Calculated properties

r²SCAN predicts that YScNi2Al (space group Imm2) has a stiffness coefficient c11 of 169 GPa, a stiffness coefficient c12 of 76.1 GPa, a stiffness coefficient c13 of 87.4 GPa, a stiffness coefficient c22 of 184 GPa, a stiffness coefficient c23 of 61.8 GPa and a stiffness coefficient c33 of 148 GPa.

r²SCAN gives YPt2B (space group P6222) a stiffness coefficient c11 of 258 GPa, a stiffness coefficient c12 of 134 GPa, a stiffness coefficient c13 of 132 GPa, a stiffness coefficient c33 of 231 GPa and a stiffness coefficient c44 of 49.1 GPa.

r²SCAN+U gives Mn4MgO8 (space group P-1, #2) a stiffness coefficient c11 of 121 GPa, a stiffness coefficient c12 of 64.8 GPa, a stiffness coefficient c13 of 51.9 GPa, a stiffness coefficient c22 of 292 GPa, a stiffness coefficient c23 of 86.7 GPa and a stiffness coefficient c33 of 263 GPa.

r²SCAN gives TaZrScO6 (space group P42nm, #102) a stiffness coefficient c11 of 270 GPa, a stiffness coefficient c12 of 186 GPa, a stiffness coefficient c13 of 146 GPa, a stiffness coefficient c33 of 461 GPa, a stiffness coefficient c44 of 98.8 GPa and a stiffness coefficient c66 of 203 GPa.

r²SCAN+rVV10 predicts that GeSbF5 (space group P1, #1) has a stiffness coefficient c24 of -2.8 GPa, a stiffness coefficient c25 of 3.1 GPa, a stiffness coefficient c26 of 2.8 GPa, a stiffness coefficient c34 of 0.7 GPa, a stiffness coefficient c35 of 1.9 GPa and a stiffness coefficient c36 of 0.7 GPa.

r²SCAN predicts that Co2Sc6Si (space group Immm, #71) has a stiffness coefficient c44 of 47.6 GPa, a stiffness coefficient c55 of 33.1 GPa and a stiffness coefficient c66 of 46.9 GPa.

r²SCAN predicts that CaInB2O6 (space group R-3, #148) has a stiffness coefficient c11 of 215 GPa, a stiffness coefficient c12 of 91.9 GPa, a stiffness coefficient c13 of 78.9 GPa, a stiffness coefficient c33 of 122 GPa, a stiffness coefficient c44 of 46.7 GPa and a stiffness coefficient c14 of 20.2 GPa.

r²SCAN gives Sc3Ni2B2N3 (space group I4/mmm, #139) a stiffness coefficient c11 of 331 GPa, a stiffness coefficient c12 of 160 GPa, a stiffness coefficient c13 of 120 GPa, a stiffness coefficient c33 of 487 GPa, a stiffness coefficient c44 of 116 GPa and a stiffness coefficient c66 of 161 GPa.

r²SCAN predicts that Ga2PtSc8 (space group C2/m, #12) has a stiffness coefficient c11 of 89.3 GPa, a stiffness coefficient c12 of 51.8 GPa, a stiffness coefficient c13 of 55.0 GPa, a stiffness coefficient c22 of 127 GPa, a stiffness coefficient c23 of 60.4 GPa and a stiffness coefficient c33 of 113 GPa.

r²SCAN gives Mg2InIrO6 (space group R3) a stiffness coefficient c11 of 283 GPa, a stiffness coefficient c12 of 128 GPa, a stiffness coefficient c13 of 117 GPa, a stiffness coefficient c33 of 251 GPa, a stiffness coefficient c44 of 79.6 GPa and a stiffness coefficient c14 of 4.9 GPa.

r²SCAN predicts that AgSmAs2 (space group Pnma, #62) has a stiffness coefficient c11 of 118 GPa, a stiffness coefficient c12 of 53.8 GPa, a stiffness coefficient c13 of 49.1 GPa, a stiffness coefficient c22 of 159 GPa, a stiffness coefficient c23 of 62.6 GPa and a stiffness coefficient c33 of 146 GPa.

r²SCAN predicts that SnAlMg6 (space group P4/mmm, #123) has a stiffness coefficient c11 of 87.0 GPa, a stiffness coefficient c12 of 27.3 GPa, a stiffness coefficient c13 of 28.1 GPa, a stiffness coefficient c33 of 87.9 GPa, a stiffness coefficient c44 of 26.4 GPa and a stiffness coefficient c66 of 27.3 GPa.

r²SCAN+rVV10 predicts that AlGaZnTe3Se (space group P1, #1) has a stiffness coefficient c44 of 33.0 GPa, a stiffness coefficient c55 of 33.1 GPa, a stiffness coefficient c66 of 31.8 GPa, a stiffness coefficient c14 of 0.3 GPa, a stiffness coefficient c15 of -4.0 GPa and a stiffness coefficient c16 of 3.5 GPa.

r²SCAN gives Sn3Pd12Hf (space group P4/mmm, #123) a stiffness coefficient c11 of 242 GPa, a stiffness coefficient c12 of 140 GPa, a stiffness coefficient c13 of 136 GPa, a stiffness coefficient c33 of 240 GPa, a stiffness coefficient c44 of 81.8 GPa and a stiffness coefficient c66 of 83.7 GPa.

r²SCAN gives AuCuAg2F6 (space group P-1, #2) a stiffness coefficient c45 of 1.7 GPa, a stiffness coefficient c46 of -5.4 GPa and a stiffness coefficient c56 of 5.5 GPa.

r²SCAN predicts that AuPd6La2B (space group C2/m, #12) has a stiffness coefficient c11 of 168 GPa, a stiffness coefficient c12 of 81.1 GPa, a stiffness coefficient c13 of 75.5 GPa, a stiffness coefficient c22 of 177 GPa, a stiffness coefficient c23 of 91.2 GPa and a stiffness coefficient c33 of 136 GPa.

r²SCAN gives RuCa3C4 (space group C2/m, #12) a stiffness coefficient c46 of 6.9 GPa.

r²SCAN predicts that IrRuScSi (space group F-43m, #216) has a stiffness coefficient c11 of 426 GPa, a stiffness coefficient c12 of 133 GPa and a stiffness coefficient c44 of 102 GPa.

r²SCAN predicts that Al5V4Ti (space group P4/mmm, #123) has a stiffness coefficient c11 of 266 GPa, a stiffness coefficient c12 of 4.6 GPa, a stiffness coefficient c13 of 70.4 GPa, a stiffness coefficient c33 of 211 GPa, a stiffness coefficient c44 of 130 GPa and a stiffness coefficient c66 of 3.2 GPa.

r²SCAN gives WTi3N4 (space group Pm-3m, #221) a stiffness coefficient c11 of 642 GPa, a stiffness coefficient c12 of 162 GPa and a stiffness coefficient c44 of 137 GPa.

r²SCAN+rVV10 predicts that C14H7NaO8 (space group P-1, #2) has a stiffness coefficient c45 of -12.8 GPa, a stiffness coefficient c46 of -7.0 GPa and a stiffness coefficient c56 of 7.5 GPa.

r²SCAN+rVV10 gives C16H20Cl2NiO10 (space group P-1, #2) a stiffness coefficient c11 of 34.6 GPa, a stiffness coefficient c12 of 9.8 GPa, a stiffness coefficient c13 of 18.7 GPa, a stiffness coefficient c22 of 23.1 GPa, a stiffness coefficient c23 of 9.9 GPa and a stiffness coefficient c33 of 27.9 GPa.

r²SCAN+U gives V3HfO9 (space group Cc, #9) a stiffness coefficient c46 of 0.7 GPa.

r²SCAN gives Hg4OF6 (space group P63mc) a stiffness coefficient c11 of 131 GPa, a stiffness coefficient c12 of 94.3 GPa, a stiffness coefficient c13 of 77.4 GPa, a stiffness coefficient c33 of 123 GPa and a stiffness coefficient c44 of 15.1 GPa.

r²SCAN predicts that InRhHf (space group P-62m, #189) has a stiffness coefficient c11 of 215 GPa, a stiffness coefficient c12 of 167 GPa, a stiffness coefficient c13 of 119 GPa and a stiffness coefficient c44 of 78.6 GPa.

r²SCAN+U and HSE06 predicts that YScCr2O6 (space group R3) has a stiffness coefficient c15 of -4.4 GPa.

r²SCAN gives AgZn4Sn (space group F-43m) a stiffness coefficient c11 of 81.1 GPa, a stiffness coefficient c12 of 75.0 GPa and a stiffness coefficient c44 of 13.0 GPa.

r²SCAN gives Ga4PdY (space group Cmcm, #63) a stiffness coefficient c44 of 39.9 GPa, a stiffness coefficient c55 of 55.5 GPa and a stiffness coefficient c66 of 35.8 GPa.

r²SCAN predicts that β-BiB3O6 has a stiffness coefficient c11 of 181 GPa, a stiffness coefficient c12 of 48.6 GPa, a stiffness coefficient c13 of 53.2 GPa, a stiffness coefficient c22 of 153 GPa, a stiffness coefficient c23 of 87.3 GPa and a stiffness coefficient c33 of 152 GPa.